Calculated properties

## NbMoCN (Pmm2)
r2SCAN results
volume of the conventional unit cell: 42.48 Å³
number of formula units Z: 1

## Ag3AsI6 (P-3)
r2SCAN+rVV10 results
cell volume V (Z = 2): 711.6 Å³

## Mg2CdZnSe4 (I-42m)
PBEsol results
unit cell volume (16 atoms): 408.8 Å³

## ZnHg<sub>2</sub>CdTe<sub>4</sub> (P-4m2)
PBEsol results
volume of the unit cell: 261.5 Å³
number of atoms in the cell: 8
volume per atom: 32.68 Å³

## InScO<sub>3</sub> (P6<sub>3</sub>/mmc)
MACE-MPA-0 (machine-learned potential) results
volume of the conventional unit cell: 131.8 Å³
number of formula units Z: 2

## ScBN<sub>2</sub> (Pna2<sub>1</sub>)
PBE results
cell volume: 148.5 Å³
number of formula units Z: 4
volume per atom: 9.284 Å³

## Cu<sub>2</sub>WTa (Fm-3m)
PBEsol results
unit cell volume: 224.7 Å³
number of atoms in the cell: 16

## Ga<sub>2</sub>AlZr<sub>6</sub>N<sub>3</sub> (C2/m)
r2SCAN results
unit-cell volume (24 atoms): 388.4 Å³

## CdCuLa (P-62m)
PBEsol results
volume of the conventional unit cell: 201.0 Å³
number of formula units Z: 3

## Ga4NP2As (Pmm2)
PBEsol results
cell volume V: 145.0 Å³
number of atoms in the cell: 8

## AlInTeO<sub>6</sub> (P312)
r2SCAN results
unit cell volume: 99.54 Å³
number of atoms in the cell: 9

## cubic MoBaO<sub>3</sub>
PBE results
cell volume (5 atoms): 66.92 Å³